Simulation summary

We ran rVV10 on a sheet of Nb1 S8 W3 (Pm) (1 layer) and found that its density of states within about 0.2 eV of the Fermi energy is 0.316 states/eV per atom.